At the r2SCAN meta-GGA level, Cs2AgSnCl5 (Ima2) shows a unit cell volume of 1267 Å³ and a number of formula units Z of 4. At the DFT-LDA level, HfNbSi (P3m1) shows a unit cell volume of 54.16 Å³ and a number of formula units Z of 1. At the r²SCAN+rVV10 level, Ti5CoZn4 (P4/mmm) shows a unit cell volume of 145.7 Å³ and a number of formula units Z of 1. According to rVV10, MgTl2Se4 (R-3m) has a unit cell volume (hexagonal axes) of 618.9 Å³ and a number of formula units Z of 3.